{"compound": "(20-1)-oriented Ga(NO2)(NO3)4 surface", "space_group": "C2", "method": "r2SCAN+rVV10", "surface energy [J/m²]": 0.20}
{"compound": "RhPdGa2", "space_group": "P4/mmm", "method": "r²SCAN", "Vzz at the Ga nucleus [×10²¹ V/m²]": -3.15, "Ga quadrupolar asymmetry parameter ηQ": 0.99, "magnitude of e²qQ/h at the Ga site [MHz]": 13.0, "highest ν_NQR(Ga) [MHz]": 7.50}
{"compound": "rock-salt PbTe", "method": "r2SCAN+SOC", "remark": "The undoped crystal's own electrons and holes change the coefficient by 10 μV/K or more up to 10¹⁸ per cm³ at 300 K, up to 10¹⁹ at 600 K and up to 10²⁰ at 900 K, and the second set's often at heavier doping and lower temperature too. Those values hang on the gap, and on giving electrons and holes the same relaxation time. r2SCAN usually makes a gap too narrow. HSE06 gives these bands a gap of 0.19 eV", "intrinsic Seebeck coefficient at 300 K with DOS scattering [μV/K]": -83, "intrinsic Seebeck coefficient at 600 K with DOS scattering [μV/K]": -87, "intrinsic Seebeck coefficient at 900 K with DOS scattering [μV/K]": -71}
{"compound": "FeSi-type CrSi", "method": "MS2", "Cr spin moment [μ_B]": 1.06}
{"compound": "AgPd4O8", "space_group": "R-3m", "method": "r²SCAN", "ρλ along the worst axis [×10⁻¹⁶ Ω m²]": 82.1, "spin polarization of the current [%]": 99}
{"compound": "Hf4ZnC2Sb", "space_group": "P-6m2", "method": "r²SCAN", "ħω_p (intraband, unscreened) [eV]": 4.08, "smallest principal value of unscreened ħω_p [eV]": 2.16, "first (lowest) plasmon energy [eV]": 18.57, "−ε1/ε2 at 633 nm": 0.47, "absorptance averaged over the solar spectrum in the opaque limit [%]": 41, "luminous transmittance of a 10 nm thick film [%]": 36}
{"compound": "TiHg", "space_group": "P4/nmm", "method": "AM05", "lowest optical-branch frequency at the BZ center (negative for an imaginary mode) [cm⁻¹]": 40.73}
{"compound": "TaCu3", "space_group": "P4/mmm", "method": "r²SCAN", "electronic density of states near the Fermi level (within about 0.4 eV) [states/eV per atom]": 1.255, "maximum phonon frequency at Γ (simulation cell) [cm⁻¹]": 180.2}
{"compound": "ErCuSn", "space_group": "P63/mmc", "system": "(11-21) surface, ending in half a plane of CuSn over Er", "method": "r²SCAN", "isotropic part of the mean tensile surface stress [N/m]": 1.3}
{"compound": "BeSi4O9", "space_group": "C2", "method": "HSE06", "calculated smallest direct band-gap energy Eg,dir [eV]": 7.69, "ρ [g/cm³]": 2.36, "decomposition energy (negative if stable) [meV per atom]": 28}
{"compound": "Li(H2SeO3)(HSeO3)", "space_group": "Pc", "method": "r²SCAN", "per-axis rms displacement of Li atoms from equilibrium at 298 K [Å]": 0.145, "per-axis rms displacement of H atoms from equilibrium at 298 K [Å]": 0.161, "per-axis rms displacement of Se atoms from equilibrium at 298 K [Å]": 0.105, "per-axis rms displacement of O atoms from equilibrium at 298 K [Å]": 0.130}
{"compound": "amorphous 71.8SnO2–28.2In2O3 (mol%)", "method": "r2SCAN with HSE06's shift", "remark": "a learned potential made the glass", "optical constant n at 633 nm": 2.094}
{"compound": "LaPdSb", "space_group": "F-43m", "method": "r²SCAN", "hole effective mass (harmonic mean over directions) [m0]": 0.174, "VRH shear modulus G [GPa]": 34.85, "Young's modulus E in the Hill approximation [GPa]": 91.65, "c11 [GPa]": 144.6, "c12 [GPa]": 51.68}
{"compound": "TlHgRu2O8", "space_group": "C2/m", "method": "HSE06", "magnitude of the largest Ru magnetic moment within atomic spheres [μ_B]": 0.55, "magnitude of the largest O magnetic moment within atomic spheres [μ_B]": 0.21}
{"compound": "SrMgAu2Zn", "space_group": "I-4m2", "method": "r²SCAN", "plasma frequency ωp [eV]": 5.27, "rms band velocity at the Fermi level [×10⁵ m/s]": 7.23, "ρ0λ product [×10⁻¹⁶ Ω m²]": 14.1, "minimum plasma frequency [eV]": 4.75, "ωp,max [eV]": 5.52, "electrical resistivity times electron mean free path (ρ·λ) for transport along the best axis [×10⁻¹⁶ Ω m²]": 12.3}
{"compound": "(001)-oriented Ru4Al13 surface", "space_group": "C2/m", "system": "a half-occupied layer of Al termination above Al", "method": "r²SCAN", "WF [eV]": 4.32}
{"compound": "NaTl2NbSe4", "space_group": "I-4", "method": "r2SCAN+rVV10 shifted to the HSE06 gap", "calculated absorption onset relative to the band gap [eV]": 0.07, "absorption threshold for vertical transitions at α = 10 μm⁻¹ [eV]": 2.60, "optical absorption coefficient for vertical transitions at a wavelength of 589 nm [per μm]": 0.00, "maximum theoretical PV efficiency for a 0.5-micrometer-thick absorber (direct absorption only) [%]": 11.9}
{"compound": "ordered In0.875Al0.125AsS4", "space_group": "I-4", "method": "HSEsol", "calculated SOC-corrected band gap [eV]": 2.91, "ρ [g/cm³]": 3.38, "decomposition energy (negative if stable) [meV per atom]": 77}
{"compound": "Ca3Ni2Sn4", "space_group": "C2/m", "method": "HSE06", "calculated band gap [eV]": 0.00}
{"compound": "SrMgGe3", "space_group": "Cmcm", "method": "r²SCAN", "Ge 4s electron count per atom (filled states)": 1.6, "Ge 4s-band center vs. EF (occupied states) [eV]": -8.54, "Ge 4p electron count per atom (filled states)": 3.3, "Ge 4p-band center vs. EF (occupied states) [eV]": -2.96}
{"compound": "ordered K1.5Na0.5TlBr3", "space_group": "C2/m", "method": "r2SCAN+rVV10", "CBM effective mass [m0]": 0.58}
{"compound": "YSe2", "space_group": "P42/mnm", "method": "PBEsol", "average volume per atom [Å3/atom]": 30.1}
{"compound": "2H-CuScO2", "space_group": "P63/mmc", "method": "r2SCAN+rVV10", "E_form [eV atom⁻¹]": -2.62}
{"compound": "Ca7Tl2PbN2", "space_group": "Cmmm", "method": "r²SCAN", "reflectance (λ = 450 nm) [%]": 41, "reflectance (λ = 550 nm) [%]": 41, "reflectance (λ = 633 nm) [%]": 42, "reflectance (λ = 650 nm) [%]": 41}
{"compound": "Mg2ZrSn", "space_group": "P4/mmm", "method": "r²SCAN", "magnitude of e²qQ/h at the Zr site [MHz]": 10.2, "highest ν_NQR(Zr) [MHz]": 3.06, "Vzz at the Sn nucleus [×10²¹ V/m²]": 14.5, "Sn quadrupolar asymmetry parameter ηQ": 0.01}
{"compound": "Cr2CoP3", "space_group": "Pm", "method": "r²SCAN", "Cr 3d partial density of states at the Fermi level per eV per Cr atom": 0.74, "Co 3d partial density of states at the Fermi level per eV per Co atom": 0.61, "P 3p partial density of states at the Fermi level per eV per P atom": 0.11}
{"compound": "Sr2MnGe2O7", "space_group": "P-421m", "system": "(110) surface, ending in GeO over 2 O, from the bulk band edges", "method": "HSE06", "surface ionisation energy [eV]": 5.53}
{"compound": "CaPt6CuB2", "space_group": "P6/mmm", "method": "r²SCAN", "magnitude of e²qQ/h at the Cu site [MHz]": 36.2, "highest ν_NQR(Cu) [MHz]": 18.1, "B quadrupolar asymmetry parameter ηQ": 0.00}
{"compound": "ordered Hf0.75Ti0.25O2", "space_group": "I-42m", "system": "Bi_Ti", "method": "r2SCAN, against HSE06's band edges", "donor ionisation energy (EC − ED) [eV]": 2.80, "EA − EV [eV]": 2.35, "deepest defect transition level, from the nearer of the VBM and CBM [eV]": 2.35, "defect luminescence band maximum [eV]": 1.70, "classical carrier capture barrier ΔEb [eV]": 0.68}
{"compound": "Fm-3m CaO(100) on P-4m2 Ga2AsP(001) [zincblende (100)]", "method": "r2SCAN+rVV10 with HSE06 band edges", "valence band discontinuity ΔEv (positive if higher in CaO) [eV]": -3.15, "conduction band discontinuity ΔEc (positive if higher in CaO) [eV]": 0.40}
{"compound": "Ta3Nb4Mo", "space_group": "Im-3m", "method": "HSE06", "E_form [eV atom⁻¹]": -0.02}
{"compound": "La2Ir3Pd2B4", "space_group": "Fmmm", "method": "r²SCAN", "real part ε1 of the complex permittivity for 633 nm light": 3.0, "ε″(633 nm)": 15}